First-principles data

Q: What does MS1 give for Ba4TiRu3O12 [#166] (remark: other calculations of this phase find no net moment)?
A: The total spin moment is 4.0 μB per formula unit.

Q: What does r²SCAN give for NaGaSi2O6 [#88]?
A: The total magnetic moment is 0.00 μB per formula unit.

Task: estimate the r²SCAN result for FeCoPtNi [#47].
Answer: magnetic moment 6.21 μB/formula unit

Q: What does HSE06 give for CaTi2O5 [Cmmm]?
A: The magnetic moment is 0.00 μB per formula unit.

Q: What does PBEsol+SOC give for FeCuC5N6O [I4mm] (remark: other calculations of this phase find no net moment)?
A: The net magnetic moment is 1.00 μB/formula unit.

Q: What does PBEsol give for TaFe6Si6 [#65]?
A: The net moment per formula unit is 0.00 μB.

Q: What does HSE06 give for MgHgTe2 [#115]?
A: The total spin moment is 0.00 μB per formula unit.

Q: What does r2SCAN+rVV10 give for Hg14CdTe15 [Pm]?
A: The magnetic moment per formula unit is 0.00 μB.

Q: What does PBE give for Pb2MnS3 [C2/m]?
A: The total magnetic moment per formula unit is 0.00 μB.

Q: What does r²SCAN give for HfTa2C3 [#71]?
A: The magnetic moment per formula unit is 0.00 μB.

Q: What does r²SCAN give for WCo [#221]?
A: The total spin moment is 0.00 μB per formula unit.

Q: What does r²SCAN give for La6InHf10Se6S20 [#12]?
A: The total magnetic moment is 0.00 μB per formula unit.

Q: What does r²SCAN give for MnRh5S [#123]?
A: The magnetic moment is 3.56 μB per formula unit.

Task: estimate the r²SCAN result for BaMgAsH [#186].
Answer: magnetic moment per formula unit 0.00 μB

Task: estimate the r²SCAN result for Hf2SnC [R-3m].
Answer: magnetic moment per formula unit 0.00 μB

Task: estimate the r²SCAN result for CaBAsO5 [#144].
Answer: magnetic moment per formula unit 0.00 μB

Task: estimate the r2SCAN+rVV10 result for copper iron selenide [#111].
Answer: total magnetic moment 0.00 μB/formula unit

Q: What does r2SCAN+rVV10 give for β-InGaO3?
A: The net moment per formula unit is 0.00 μB.

Task: estimate the r2SCAN+U+rVV10 result for Cu9O8(O2) [#14].
Answer: magnetic moment per formula unit 0.00 μB

Q: What does PBEsol give for HfRu3C [#221]?
A: The total magnetic moment is 0.00 μB per formula unit.

Q: What does r²SCAN give for NaGeVO5 [#9]?
A: The total spin moment is 0.00 μB per formula unit.

Task: estimate the r²SCAN result for Co2NiGe [I4/mmm].
Answer: total spin moment 3.57 μB/formula unit

Task: estimate the r²SCAN result for TlVF4 [#15] (remark: another spin order may be lower).
Answer: total magnetic moment per formula unit 2.00 μ_B

Task: estimate the r²SCAN result for CaHg5Zn2S8 [P-42m].
Answer: net magnetic moment 0.00 μB per formula unit